First-principles data

Crystal  Space group  Functional  Remark  Result
CuNbAl$_2$ intermetallic  P4/mmm  DFT-r2SCAN  -  cell volume V 59.05 Å³; number of formula units Z 1
Sc$_2$MgPd$_5$ intermetallic  Pbam  DFT-r2SCAN  -  cell volume (16 atoms) 257.1 Å³
BaPb$_2$TeO$_6$  C2/m  r2SCANh  -  conventional cell volume 326.2 Å³; number of atoms in the cell 20
zirconium scandium carbide (Zr$_4$Sc$_2$C$_3$)  C2/m  BEEF-vdW  -  volume of the conventional unit cell 311.5 Å³; number of formula units Z 2
Ti$_2$CN  P$\bar{6}$m2  vdW-DF2  -  unit cell volume 49.40 Å³; number of formula units Z 1
BaPt4Ge  C2/m  DFT-r2SCAN  -  cell volume V 482.9 Å³; number of atoms in the cell 24
zinc oxide  F$\bar{4}$3m  MACE-MPA-0+D3(BJ) (machine-learned potential)  -  unit cell volume 97.28 Å³; number of formula units Z 4; volume per atom 12.16 Å³
SiSn  C2/m  DFT-PBEsol  -  volume of the conventional unit cell 430.4 Å³; number of formula units Z 8; volume per atom 26.90 Å³
zirconium tin oxide (Zr$_2$SnO$_5$)  P2$_1$/c  DFT-r2SCAN  -  volume of the unit cell 476.2 Å³; number of formula units Z 4
LiRh$_6$In$_5$ intermetallic  C2/m  DFT-r2SCAN  -  unit cell volume 382.8 Å³; number of formula units Z 2; volume per atom 15.95 Å³
barium silver vanadium telluride (BaAgVTe$_3$)  P2$_1$/m  DFT-PBEsol  -  unit-cell volume 331.0 Å³; number of formula units Z 2
In2Al3As5  I-4m2  DFT-HSE06  -  unit cell volume 500.4 Å³; number of formula units Z 2; volume per atom 25.02 Å³
TiMnCoSn intermetallic  F$\bar{4}$3m  HISS  -  conventional cell volume 213.3 Å³; number of atoms in the cell 16
Fr2I6Th  #164  DFT-r2SCAN  -  cell volume V (Z = 1) 452.6 Å³; volume per atom 50.29 Å³
GaSbO$_3$  Cc  DFT-r2SCAN  -  unit cell volume (20 atoms) 296.2 Å³
barium molybdenum fluoride (BaMoF$_6$)  R$\bar{3}$  MACE-MPA-0 (machine-learned potential)  -  unit cell volume (hexagonal axes) 595.1 Å³; number of atoms in the cell 24
arsenic tritelluride  C2/m  PBE+D4  -  unit cell volume 562.2 Å³; number of formula units Z 4
lithium metathioborate  I$\bar{4}$2d  DFT-HSE06  -  cell volume V 234.0 Å³; number of atoms in the cell 16
indium  I4$_1$/amd  DFT-PBE  doubtful  cell volume V 114.8 Å³; number of atoms in the cell 4
tetragonal tungsten(VI) oxide  P4/nmm  DFT-r2SCAN  -  unit-cell volume 111.4 Å³; number of formula units Z 2
Nb3NiSi3  Immm  DFT-r2SCAN  -  cell volume 415.8 Å³; number of formula units Z 4
lithium technetium oxide (Li$_5$TcO$_6$)  C2/m  r2SCAN+rVV10  -  volume of the conventional unit cell 199.9 Å³; number of formula units Z 2
LaCu2Pt3  Cmmm  PET-OMat-S (machine-learned potential)  -  unit-cell volume (Z = 2) 212.2 Å³
lead(II) fluoride  P4$_1$2$_1$2  DFT-PBE  -  volume of the conventional unit cell (12 atoms) 243.9 Å³